[PBE+D3(BJ)] InBN2 (R3): volume of the unit cell (hexagonal axes, Z = 9) = 447.0 Å³
[MACE-MPA-0 (machine-learned potential)] tetragonal RbKCaO2 (I4mm): volume of the unit cell = 262.9 Å³, number of atoms in the cell = 10, volume per atom = 26.29 Å³
[r2SCAN meta-GGA] cubic Cr7Si (Pm-3): volume of the unit cell = 90.38 Å³, number of atoms in the cell = 8
[PET-MAD-S 1.6 (machine-learned potential)] hexagonal Hf3GeC2 (P63/mmc): volume of the unit cell (Z = 2) = 176.5 Å³, volume per atom = 14.71 Å³
[DFT (PBEsol)] Sr3MnFeO7 (Cmmm): volume of the unit cell (Z = 4) = 573.4 Å³
[r2SCAN meta-GGA] orthorhombic Sc3C4 (Immm): volume of the unit cell = 844.9 Å³, number of atoms in the cell = 70
[r2SCAN meta-GGA] tetragonal CoZn2In (P-421m): volume of the unit cell (Z = 4) = 269.8 Å³
[DFT (PBEsol)] rhombohedral MgPb3SnSe5 (R3m): volume of the unit cell (hexagonal axes) = 792.1 Å³, number of atoms in the cell = 30
[SevenNet-0 (machine-learned potential)] orthorhombic RuNi5 (Amm2): volume of the unit cell = 136.9 Å³, number of atoms in the cell = 12
[DFT (PBE)] tetragonal LaOCl: volume of the unit cell (Z = 2) = 119.1 Å³, volume per atom = 19.85 Å³
[r2SCAN meta-GGA] tetragonal BaSrAg2O4 (P4/mmm): volume of the unit cell (8 atoms) = 126.2 Å³, volume per atom = 15.77 Å³
[r²SCAN-L] tetragonal Zr2InGa (P4/mmm): volume of the unit cell = 81.41 Å³, number of formula units Z = 1
[r2SCAN meta-GGA] tetragonal Li2BeO2 (I-42d): volume of the unit cell = 154.6 Å³, number of atoms in the cell = 20
[PBE+D3(BJ)] cubic CdO (Fm-3m): volume of the unit cell = 105.4 Å³, number of atoms in the cell = 8, volume per atom = 13.17 Å³
[r²SCAN+rVV10] theta-MnN: volume of the unit cell (Z = 2) = 36.37 Å³
[r²SCAN+D3(BJ)+SOC] orthorhombic HfZrPd2Ge2 (Pmn21): volume of the unit cell (12 atoms) = 200.2 Å³